Simulation summary

When the Mg-La-Fe compound MgLa₃Fe (Pm-3m) is calculated with HSE06, the unit-cell volume (5 atoms) is 154.2 Å³ and the volume per atom is 30.84 Å³.

When SnMgPSb (I2₁2₁2₁) is calculated with r2SCAN, the volume of the conventional unit cell (16 atoms) is 470.3 Å³ and the volume per atom is 29.39 Å³.

When InTa3N6 (Pbca) is calculated with r2SCAN, the unit cell volume is 988.8 Å³ and the number of formula units Z is 8.

We ran PBEsol on the Sc-Ir-Rh-Sn compound Sc₆Ir₃RhSn₂ (I4mm) and found that its unit cell volume is 436.7 Å³, its number of atoms in the cell is 24 and its volume per atom is 18.19 Å³.

We ran BLYP+D3(BJ) on the zinc telluride ZnTe (P6₂22) and found that its cell volume V is 151.0 Å³ and its number of atoms in the cell is 6.

When the lead hafnium titanium oxide Pb₂HfTiO₆ (I4mm) is calculated with CHGNet 0.3.0 (machine-learned potential), the unit cell volume is 276.7 Å³ and the number of formula units Z is 2.

When the La-Fe-In compound La₅Fe₃In₂ (I2₁3) is calculated with r2SCAN, the unit cell volume (Z = 4) is 1073 Å³.

When B1 ScN is calculated with LDA, the cell volume is 86.77 Å³ and the number of formula units Z is 4.

We ran BEEF-vdW on the potassium yttrium sulfide KYS₂ (P-3m1) and found that its unit cell volume (Z = 1) is 107.4 Å³.

We ran r2SCAN+rVV10 on the strontium beryllium antimonide Sr₂BeSb₂ (I-42d) and found that its cell volume V (20 atoms) is 584.8 Å³.

When PdTeO₃ (C2/m) is calculated with r2SCAN+rVV10, the cell volume V is 268.0 Å³ and the number of atoms in the cell is 20.

We ran r2SCAN+rVV10 on Mg3ZnTe4 (P1) and found that its volume of the unit cell is 768.5 Å³, its number of formula units Z is 3 and its volume per atom is 32.02 Å³.